{"compound": "PdSb2O6", "space_group": "P4_2/mnm", "method": "DFT-r2SCAN", "⟨μ_spin(Pd)⟩ including induced moments [Bohr magnetons]": 1.92}
{"compound": "KNiFeF6", "space_group": "P312", "method": "r²SCAN+U", "⟨μ_spin(Ni)⟩ including induced moments [Bohr magnetons]": 2, "⟨μ_spin(Fe)⟩ including induced moments [Bohr magnetons]": 5}
{"compound": "Cs3AgF7", "space_group": "P4/mbm", "method": "DFT-r2SCAN", "⟨μ_spin(Ag)⟩ including induced moments [Bohr magnetons]": 0.99}
{"compound": "Bi3CoO6", "space_group": "Cmc2_1", "method": "r²SCAN+U", "⟨μ_spin(Co)⟩ including induced moments [Bohr magnetons]": 4}
{"compound": "Ag2NiCr2S6", "space_group": "C2/m", "method": "DFT-r2SCAN", "⟨μ_spin(Cr)⟩ including induced moments [Bohr magnetons]": 2.89}